compound	symmetry	method	frequency of the highest optical mode at Γ in the computed cell [cm⁻¹]
CaC2	P42/mnm	DFT-PBEsol	1907